Calculated properties

SnPb₃CGe₃ (P3m1, #156) by HISS+SOC → conventional cell volume 211.9 Å³, number of formula units Z 1
Bi₂Sb₂Se₃Te₃ (P2/m, #10) by r2SCAN+D3(BJ) → conventional cell volume 309.2 Å³, number of formula units Z 1
TaRh (Pmma, #51) by AM05 → conventional cell volume (Z = 2) 61.81 Å³
SbTeBr (P3m1, #156) by SCAN+rVV10 → conventional cell volume 99.05 Å³, number of formula units Z 1
La3Fe2Cr2CmO12 (Pmm2) by r2SCAN+U → conventional cell volume (20 atoms) 236.8 Å³, volume per atom 11.84 Å³
Ca₂Cr₂GeO₇ (P4̄2₁m, #113) by PBE+U → conventional cell volume 336.0 Å³, number of formula units Z 2, volume per atom 14.00 Å³
Sc₂MgGaC (P4/mmm, #123) by r2SCAN meta-GGA → conventional cell volume (5 atoms) 86.70 Å³
TiAlN₂ (P4/mmm, #123) by DFT (PBEsol) → conventional cell volume 35.70 Å³, number of formula units Z 1
W₂O₃I₄ (C2/m, #12) by HSE06+D3 → conventional cell volume (Z = 2) 468.5 Å³
Ca₆AuIn₂ (P4₂/mnm, #136) by r2SCAN meta-GGA → conventional cell volume (18 atoms) 560.5 Å³
La₃FeGa₃Ge₂ (P6̄2m, #189) by r2SCAN meta-GGA → conventional cell volume (Z = 1) 198.0 Å³, volume per atom 22.00 Å³
Sc₂In₂Ta₂N₃ (P3̄m1, #164) by r2SCAN meta-GGA → conventional cell volume 128.2 Å³, number of formula units Z 1
Ca3PbH2 (Cmcm) by DFT (PBEsol) → conventional cell volume 519.1 Å³, number of formula units Z 4, volume per atom 21.63 Å³
PtGaGe (F4̄3m, #216) by HSE06 hybrid DFT → conventional cell volume 212.6 Å³, number of atoms in the cell 12, volume per atom 17.71 Å³
GaB (P3̄, #147) by r2SCAN meta-GGA → conventional cell volume 316.8 Å³, number of formula units Z 12
CrMo₇S₁₆ (P6̄m2, #187) by r2SCAN+rVV10 → conventional cell volume (Z = 1) 429.4 Å³
MoWGe4 (Cmmm) by HSE06 hybrid DFT → conventional cell volume (12 atoms) 178.7 Å³
BaAgTeF (P4/nmm, #129) by DFT-LDA → conventional cell volume (Z = 2) 183.1 Å³
LaRuGe (P4/nmm) by PET-OMat-S (machine-learned potential) → conventional cell volume 134.5 Å³, number of atoms in the cell 6
AsP₃S₆ (P1̄, #2) by HSE06+D3 → conventional cell volume 424.2 Å³, number of atoms in the cell 20, volume per atom 21.21 Å³
TaPd₅Si (P4/mmm, #123) by DFT (PBEsol) → conventional cell volume (Z = 1) 105.0 Å³, volume per atom 15.00 Å³
Ga₅P₂AsSb₂ (I4̄m2, #119) by GAM → conventional cell volume (20 atoms) 511.1 Å³, volume per atom 25.56 Å³
(C₂H₃N)₂(Br₂) (C2/m, #12) by HSE06+D3 → conventional cell volume 389.8 Å³, number of formula units Z 2
Mg₄ScHf₃N₈ (P4̄m2, #115) by r2SCAN meta-GGA → conventional cell volume (16 atoms) 177.3 Å³
Zr₃N₄ (R3̄m, #166) by r2SCAN meta-GGA → conventional cell volume (hexagonal axes, 21 atoms) 258.8 Å³
PtFe (Pm3̄m, #221) by DFT (PBE) (remark: not the ground state) → conventional cell volume (2 atoms) 28.77 Å³
Mg₂CdAs₂ (Ibca, #73) by r2SCAN meta-GGA → conventional cell volume 1939 Å³, number of formula units Z 16, volume per atom 24.24 Å³
Nb2S3Se (Pm) by vdW-DF2 → conventional cell volume 134.6 Å³, number of atoms in the cell 6, volume per atom 22.43 Å³
TiSeTe (P3m1, #156) by PBE+D3(BJ) → conventional cell volume (3 atoms) 68.91 Å³
PdCu₃Au₂ (P4/nmm, #129) by r2SCAN meta-GGA → conventional cell volume (12 atoms) 168.6 Å³
LiIn₂Ag (P4/mmm, #123) by r2SCAN meta-GGA → conventional cell volume 79.84 Å³, number of formula units Z 1
InAlPAs (Pmm2, #25) by PET-OMat-S (machine-learned potential) → conventional cell volume 99.30 Å³, number of formula units Z 1, volume per atom 24.83 Å³